First-principles data

Q: What does HSE12s give for orthorhombic V3Cr2W7 in Immm, No. 71?
A: The unit cell volume is 342.0 Å³, the number of formula units Z is 2 and the volume per atom is 14.25 Å³.